Calculations on In3AsP2 (space group Imm2, no. 44) (wavelength: 670, thickness: 2000, diameter: 20, bias: 3, gap: HSE06, bands: semilocal, shift: 0.55) with a photodiode's simulation (drift-diffusion from r2SCAN and HSE06, with an input set by hand) (remark: with an input set by hand) yield a photodiode 3 dB bandwidth of 42.01 GHz, a quantum efficiency under 670 nm illumination of 100 %, an efficiency-bandwidth product of 41.81 GHz and a saturation current density J_sat of 5601.8 A/cm².
Calculations on Ba2YAg5S6 (space group C2/m, no. 12) with a photodiode's simulation (drift-diffusion, with HSE06's gap and AMSET on r2SCAN's bands) yield a photodiode 3 dB bandwidth of 1.70 GHz, an efficiency-bandwidth product of 1.70 GHz, a saturation current density J_sat of 149.7 A/cm² and a quantum efficiency under 355 nm illumination of 100 %.